- Cs2FeO3 (Cmcm, no. 63): r²SCAN+U unit cell volume (Z = 4) 538.8 Å³
- Zn3GaAl (P63mc): SG4 cell volume V (10 atoms) 152.2 Å³
- Ga4NP2Sb (P-4m2): HSE06 conventional cell volume (Z = 1) 156.1 Å³
- TiNi4Au (F-43m, no. 216): r2SCAN volume of the unit cell 293.3 Å³, number of formula units Z 4
- Sc2TeSe (P-6m2, no. 187): r2SCAN cell volume (4 atoms) 92.38 Å³
- Ti4CoAl7 (Imm2, no. 44): PBE cell volume 368.7 Å³, number of atoms in the cell 24
- ZrMoGe (Pnma): r2SCAN unit cell volume 209.7 Å³, number of atoms in the cell 12
- thallium selenate (Pnma, no. 62): r²SCAN0 (remark: it relaxed far from the starting structure) conventional cell volume (28 atoms) 535.9 Å³, volume per atom 19.14 Å³
- Cs2ZnBrCl3 (P212121, no. 19): HSEsol unit-cell volume (28 atoms) 980.6 Å³
- CaScMn2Ge2 (P-3m1): PBEsol cell volume 110.5 Å³, number of atoms in the cell 6
- Cu2HgSnSe3S (Cm, no. 8): r²SCANh conventional cell volume 379.2 Å³, number of atoms in the cell 16, volume per atom 23.70 Å³
- NiGaSn (F-43m, no. 216): PBEsol unit cell volume 204.7 Å³, number of atoms in the cell 12, volume per atom 17.06 Å³
- Rb2ZrI6 (P4/mnc, no. 128): r²SCAN+rVV10 volume of the conventional unit cell (18 atoms) 753.5 Å³
- La2Cu4ZnSn (P-3m1, no. 164): r2SCAN volume of the conventional unit cell (Z = 1) 161.0 Å³
- MgZrRuAu (P4mm, no. 99): PBEsol unit cell volume (4 atoms) 68.94 Å³
- W2S3Se (Pmn21, no. 31): PBE+D3(BJ) unit cell volume 216.1 Å³, number of atoms in the cell 12, volume per atom 18.01 Å³
- YCoIn (C2/m, no. 12): r2SCAN cell volume (Z = 4) 254.6 Å³
- Hg7Se4Te3 (R3m): PBEsol conventional cell volume (hexagonal axes) 1034 Å³, number of atoms in the cell 42
- In5As3Sb2 (R3m): PET-MAD-S 1.6+D3(BJ) (machine-learned potential) volume of the conventional unit cell (hexagonal axes) 913.4 Å³, number of formula units Z 3
- Fe2Re4O16(O2)·12H2O (P-1, no. 2): r²SCAN+rVV10 volume of the unit cell (60 atoms) 653.4 Å³
- chromium(II) selenide (P63/mmc, no. 194): TM volume of the conventional unit cell (Z = 2) 71.48 Å³
- KAuTe (Cmcm, no. 63): rev-vdW-DF2 conventional cell volume 415.8 Å³, number of formula units Z 4
- GdAc2O4Br (P4/mmm): r²SCAN+rVV10 unit-cell volume 159.8 Å³, number of atoms in the cell 8, volume per atom 19.97 Å³
- ZrInSb2 (Amm2, no. 38): PBEsol volume of the unit cell 193.3 Å³, number of atoms in the cell 8, volume per atom 24.16 Å³
- V6MnCo (Cmmm, no. 65): HISS unit cell volume 570.9 Å³, number of atoms in the cell 48, volume per atom 11.89 Å³
- magnesium thiogallate (P-42m, no. 111): r2SCAN volume of the conventional unit cell (Z = 1) 154.0 Å³
- VCuSi (C2/c, no. 15): r2SCAN cell volume 1803 Å³, number of atoms in the cell 144
- NaBa7Bi3Se3 (R3): r2SCAN unit cell volume (hexagonal axes, 42 atoms) 1642 Å³
- CaRuAs (P4/nmm, no. 129): BEEF-vdW cell volume (Z = 2) 123.4 Å³
- ZnAl2Se4 (R-3m): HSE06+D3 cell volume V (hexagonal axes, Z = 3) 495.2 Å³
- Ba2GaSbS6 (Fm-3m, no. 225): PET-OMat-S (machine-learned potential) unit cell volume (40 atoms) 994.0 Å³, volume per atom 24.85 Å³
- rock-salt lanthanum nitride (Fm-3m, no. 225): r2SCAN cell volume V 149.3 Å³, number of atoms in the cell 8